1. CaAs2 in P21/m, conduction-band electrons: r2SCAN+SOC (remark: The undoped crystal's own electrons and holes change the coefficient by 10 μV/K or more up to 10¹⁹ per cm³ at 300 K, up to 10²⁰ at 600 K and up to 10²⁰ at 900 K, and the second set's often at heavier doping and lower temperature too. Those values hang on the overlap, and on giving electrons and holes the same relaxation time. r2SCAN can close a real gap) maximum power factor divided by relaxation time at 600 K 43 ×10¹⁰ W/(m K² s), maximum power factor divided by relaxation time at 900 K 81 ×10¹⁰ W/(m K² s)
2. double perovskite NaLaMgTeO6, oxygen vacancy, site 2e at 0.81 0.25 0.99: r2SCAN with HSE06 band edges (remark: further charges may be stable; By its imaginary polar vibration the perfect crystal would distort at 0 K, and these numbers are for the undistorted form) trap level Et − Ev (2+/0) 2.73 eV, trap depth Ec − Et (2+/0) 1.99 eV